First-principles data

r2SCAN+rVV10 gives MgHg2Cd2Se5 (I-4m2) a pressure coefficient of the band gap dE_g/dP of 34.0 meV/GPa, a theoretical volume deformation potential of the band gap a_V of -1.80 eV, a theoretical a_V (lowest direct gap) of -1.80 eV and a modulus of hydrostatic compression of 53.0 GPa.
r2SCAN+rVV10 predicts that Al2SiTe (I-42d) has a pressure coefficient of the band gap dE_g/dP of -29.1 meV/GPa, a theoretical volume deformation potential of the band gap a_V of 1.74 eV, a theoretical a_V (lowest direct gap) of 1.74 eV and a modulus of hydrostatic compression of 59.8 GPa.
r2SCAN+rVV10 gives KTlGeSe2S (C2/m) a pressure coefficient of the band gap dE_g/dP of -73.4 meV/GPa, a theoretical volume deformation potential of the band gap a_V of 1.42 eV, a theoretical a_V (lowest direct gap) of 1.71 eV and a modulus of hydrostatic compression of 19.3 GPa.
r2SCAN gives YSc(AsO4)2 (I-4m2) a pressure coefficient of the band gap dE_g/dP of 37.0 meV/GPa, a theoretical volume deformation potential of the band gap a_V of -5.32 eV, a theoretical a_V (lowest direct gap) of -5.29 eV and a modulus of hydrostatic compression of 144 GPa.
r2SCAN+rVV10 gives TcBr4 (Pbca) a pressure coefficient of the band gap dE_g/dP of -85.7 meV/GPa, a theoretical volume deformation potential of the band gap a_V of 1.30 eV, a theoretical a_V (lowest direct gap) of 1.30 eV, a log-log slope of magnetic moment versus volume of 0.14 and a modulus of hydrostatic compression of 15.2 GPa.
r2SCAN gives LiGaRh4O8 (F-43m) a pressure coefficient of the band gap dE_g/dP of 8.5 meV/GPa, a theoretical volume deformation potential of the band gap a_V of -1.48 eV, a theoretical a_V (lowest direct gap) of -1.48 eV and a modulus of hydrostatic compression of 175 GPa.
r2SCAN gives TlAl(SO4)2 (P-3m1) a pressure coefficient of the band gap dE_g/dP of 186 meV/GPa, a theoretical volume deformation potential of the band gap a_V of -6.40 eV, a theoretical a_V (lowest direct gap) of -6.40 eV and a modulus of hydrostatic compression of 34.5 GPa.
r2SCAN predicts that BaPt2S3 (P4_12_12) has a pressure coefficient of the band gap dE_g/dP of 29.4 meV/GPa, a theoretical volume deformation potential of the band gap a_V of -2.11 eV, a theoretical a_V (lowest direct gap) of -1.98 eV and a modulus of hydrostatic compression of 71.7 GPa.
r2SCAN+rVV10 gives Tl4Nb2S11 (P-1) a pressure coefficient of the band gap dE_g/dP of -77.6 meV/GPa, a theoretical volume deformation potential of the band gap a_V of 1.74 eV, a theoretical a_V (lowest direct gap) of 1.50 eV and a modulus of hydrostatic compression of 22.5 GPa.
r2SCAN+rVV10 gives SrGaAlTe4 (P4/nbm) a pressure coefficient of the band gap dE_g/dP of -61.2 meV/GPa, a theoretical volume deformation potential of the band gap a_V of 1.72 eV, a theoretical a_V (lowest direct gap) of 2.70 eV and a modulus of hydrostatic compression of 28.1 GPa.
r2SCAN gives ZnGeTeO6 (P-31c) a pressure coefficient of the band gap dE_g/dP of 40.6 meV/GPa, a theoretical volume deformation potential of the band gap a_V of -5.85 eV, a theoretical a_V (lowest direct gap) of -6.34 eV and a modulus of hydrostatic compression of 144 GPa.
r2SCAN+rVV10 gives Ba3InP3 (Pnma) a pressure coefficient of the band gap dE_g/dP of -33.8 meV/GPa, a theoretical volume deformation potential of the band gap a_V of 1.24 eV, a theoretical a_V (lowest direct gap) of 1.24 eV and a modulus of hydrostatic compression of 36.8 GPa.
r2SCAN+U gives Co2P3O10 (C2/c) a pressure coefficient of the band gap dE_g/dP of -30.1 meV/GPa, a theoretical volume deformation potential of the band gap a_V of 1.50 eV, a theoretical a_V (lowest direct gap) of 1.31 eV, a log-log slope of magnetic moment versus volume of 0.02 and a modulus of hydrostatic compression of 49.7 GPa.
r2SCAN predicts that K3(B12H12)Br (R-3m) has a pressure coefficient of the band gap dE_g/dP of 130 meV/GPa, a theoretical volume deformation potential of the band gap a_V of -2.36 eV, a theoretical a_V (lowest direct gap) of -2.81 eV and a modulus of hydrostatic compression of 18.2 GPa.
r2SCAN+U gives Ag2MnF6 (P42/mnm) a pressure coefficient of the band gap dE_g/dP of -48.1 meV/GPa, a theoretical volume deformation potential of the band gap a_V of 2.69 eV, a theoretical a_V (lowest direct gap) of 2.88 eV, a log-log slope of magnetic moment versus volume of -0.29 and a modulus of hydrostatic compression of 55.9 GPa.
r2SCAN gives BaCaMnS3 (Pnma) a pressure coefficient of the band gap dE_g/dP of -52.7 meV/GPa, a theoretical volume deformation potential of the band gap a_V of 2.63 eV, a theoretical a_V (lowest direct gap) of 2.63 eV, a log-log slope of magnetic moment versus volume of 0.13 and a modulus of hydrostatic compression of 50.0 GPa.
r2SCAN predicts that Ca2VO4Cl (Pbcm) has a pressure coefficient of the band gap dE_g/dP of 3.5 meV/GPa, a theoretical volume deformation potential of the band gap a_V of -0.22 eV, a theoretical a_V (lowest direct gap) of 0.05 eV and a modulus of hydrostatic compression of 62.8 GPa.
r2SCAN+rVV10 predicts that Ba2Sr2Bi2S (I4/mmm) has a pressure coefficient of the band gap dE_g/dP of -39.1 meV/GPa, a theoretical volume deformation potential of the band gap a_V of 1.31 eV, a theoretical a_V (lowest direct gap) of 1.29 eV and a modulus of hydrostatic compression of 33.6 GPa.
r2SCAN+rVV10 gives PdTeO3 (P2_1/m) a pressure coefficient of the band gap dE_g/dP of -123 meV/GPa, a theoretical volume deformation potential of the band gap a_V of 4.90 eV, a theoretical a_V (lowest direct gap) of 3.90 eV and a modulus of hydrostatic compression of 39.8 GPa.
r2SCAN predicts that IrTa(PO4)3 (P1) has a pressure coefficient of the band gap dE_g/dP of -8.2 meV/GPa, a theoretical volume deformation potential of the band gap a_V of 0.53 eV, a theoretical a_V (lowest direct gap) of -0.30 eV, a log-log slope of magnetic moment versus volume of 0.01 and a modulus of hydrostatic compression of 65.0 GPa.
r2SCAN predicts that Cu2MgO4 (I4_1/amd) has a pressure coefficient of the band gap dE_g/dP of -29.3 meV/GPa, a theoretical volume deformation potential of the band gap a_V of 1.93 eV, a theoretical a_V (lowest direct gap) of 2.12 eV and a modulus of hydrostatic compression of 65.7 GPa.
r2SCAN+rVV10 gives C11H13NO (P2_1) a pressure coefficient of the band gap dE_g/dP of -80.3 meV/GPa, a theoretical volume deformation potential of the band gap a_V of 0.94 eV, a theoretical a_V (lowest direct gap) of 0.90 eV and a modulus of hydrostatic compression of 11.7 GPa.
r2SCAN predicts that Na2PtO2 (Immm) has a pressure coefficient of the band gap dE_g/dP of 27.5 meV/GPa, a theoretical volume deformation potential of the band gap a_V of -2.07 eV, a theoretical a_V (lowest direct gap) of -0.63 eV and a modulus of hydrostatic compression of 75.4 GPa.
r2SCAN predicts that skutterudite IrP3 has a pressure coefficient of the band gap dE_g/dP of -9.4 meV/GPa, a theoretical volume deformation potential of the band gap a_V of 1.72 eV, a theoretical a_V (lowest direct gap) of 1.50 eV and a modulus of hydrostatic compression of 183 GPa.
r2SCAN+rVV10 predicts that Cd(XeF2)(BF4)2 (P21/c) has a pressure coefficient of the band gap dE_g/dP of -31.4 meV/GPa, a theoretical volume deformation potential of the band gap a_V of 0.77 eV, a theoretical a_V (lowest direct gap) of 0.79 eV and a modulus of hydrostatic compression of 24.7 GPa.
r2SCAN+rVV10 predicts that AsTeS2 (P1) has a pressure coefficient of the band gap dE_g/dP of -475 meV/GPa, a theoretical volume deformation potential of the band gap a_V of 3.74 eV, a theoretical a_V (lowest direct gap) of 5.46 eV and a modulus of hydrostatic compression of 7.9 GPa.
r2SCAN+U predicts that LiCdCoF6 (C2/c) has a pressure coefficient of the band gap dE_g/dP of -10.7 meV/GPa, a theoretical volume deformation potential of the band gap a_V of 0.83 eV, a theoretical a_V (lowest direct gap) of 0.66 eV, a log-log slope of magnetic moment versus volume of 0.01 and a modulus of hydrostatic compression of 77.5 GPa.
r2SCAN+U gives Sr3Fe2O5 (Immm) a pressure coefficient of the band gap dE_g/dP of -22.1 meV/GPa, a theoretical volume deformation potential of the band gap a_V of 2.29 eV, a theoretical a_V (lowest direct gap) of 1.98 eV, a log-log slope of magnetic moment versus volume of 0.09 and a modulus of hydrostatic compression of 103 GPa.
r2SCAN+rVV10 gives PdPS (Pbcn) a pressure coefficient of the band gap dE_g/dP of -78.4 meV/GPa, a theoretical volume deformation potential of the band gap a_V of 4.09 eV, a theoretical a_V (lowest direct gap) of 3.03 eV and a modulus of hydrostatic compression of 52.2 GPa.
r2SCAN predicts that ZnSnF6 (P-31c) has a pressure coefficient of the band gap dE_g/dP of 4.4 meV/GPa, a theoretical volume deformation potential of the band gap a_V of -0.16 eV, a theoretical a_V (lowest direct gap) of -0.16 eV and a modulus of hydrostatic compression of 36.1 GPa.
r2SCAN+U predicts that Ca2TaVO6 (P2_1/c) has a pressure coefficient of the band gap dE_g/dP of -10.7 meV/GPa, a theoretical volume deformation potential of the band gap a_V of 1.93 eV, a theoretical a_V (lowest direct gap) of 1.39 eV, a log-log slope of magnetic moment versus volume of 0.22 and a modulus of hydrostatic compression of 180 GPa.
r2SCAN predicts that Sc3GaO6 (Cmc2_1) has a pressure coefficient of the band gap dE_g/dP of 8.9 meV/GPa, a theoretical volume deformation potential of the band gap a_V of -1.53 eV, a theoretical a_V (lowest direct gap) of -0.60 eV and a modulus of hydrostatic compression of 172 GPa.